DFT results

| formula | symmetry | method | result |
|---|---|---|---|
| CaCuAu₃Al₈ | C2/m | r²SCAN | cell volume V (26 atoms) 437.0 Å³; volume per atom 16.81 Å³ |
| MnNi₂Al₅ | I4/mmm | MACE-MPA-0 (machine-learned potential) | cell volume V 212.9 Å³; number of atoms in the cell 16 |
| PbAl₂HfO₆ | P4/mmm | MACE-MPA-0 (machine-learned potential) | cell volume V (10 atoms) 105.4 Å³ |
| Ti5Cr3C2N2 | C2 | PBEsol | cell volume V (Z = 2) 275.7 Å³; volume per atom 11.49 Å³ |
| Au₃TaSe₂Te₂ | Cmm2 | PET-OMat-S (machine-learned potential) | cell volume V (Z = 2) 494.7 Å³; volume per atom 30.92 Å³ |
| FrPdH | Cmcm | BEEF-vdW | cell volume V 359.8 Å³; number of formula units Z 4; volume per atom 29.98 Å³ |
| Ga₇N₂P₂As₃ | Cm | SevenNet-0 (machine-learned potential) | cell volume V 539.1 Å³; number of atoms in the cell 28 |
| Rh₂ZnPdBi₈ | Fmmm | PBEsol | cell volume V (48 atoms) 1219 Å³ |
| Y₂ZnN₂S | R3m | r²SCAN | cell volume V (hexagonal axes) 289.3 Å³; number of atoms in the cell 18 |
| Mo₄RhPt₃ | Amm2 | PET-OMat-S (machine-learned potential) | cell volume V (Z = 2) 243.1 Å³ |
| Cu₂ZnSnSe₂Te₂ | Fmm2 | PBEsol | cell volume V 808.0 Å³; number of formula units Z 4; volume per atom 25.25 Å³ |
| KTaSiO5 | P-3m1 | r²SCAN | cell volume V 230.4 Å³; number of atoms in the cell 16 |